Calculated properties

Task: estimate the GFN1-xTB (tight binding) result for ordered Sn₀.₂Si₀.₈C (space group No. 82).
Answer: unit cell volume (20 atoms) 231.7 Å³

Task: estimate the DFT (r2SCAN) result for Sc3B4 (space group Immm).
Answer: unit cell volume 167.4 Å³, number of atoms in the cell 14 and volume per atom 11.96 Å³

Q: What does DFT (r2SCAN) give for BaNi2Al (space group Cmmm)?
A: The unit cell volume is 175.1 Å³, the number of atoms in the cell is 8 and the volume per atom is 21.89 Å³.

Q: What does SevenNet-l3i5+D3(BJ) (machine-learned potential) give for MoWSe₄ (space group No. 187)?
A: The unit cell volume is 120.1 Å³ and the number of formula units Z is 1.

Task: estimate the DFT (r2SCAN) result for SrPdCuAs2 (space group I-4m2).
Answer: unit cell volume 193.4 Å³, number of formula units Z 2 and volume per atom 19.34 Å³

Task: estimate the r2SCAN+rVV10 result for KLiMgCl4 (space group I-4).
Answer: unit cell volume 372.7 Å³ and number of formula units Z 2

Task: estimate the r2SCAN+rVV10 result for Th₃BS (space group No. 156).
Answer: unit cell volume 127.7 Å³ and number of formula units Z 1

Q: What does DFT (PBE) give for C14 Laves phase KAu2 (space group P63/mmc)?
A: The unit cell volume (12 atoms) is 285.9 Å³.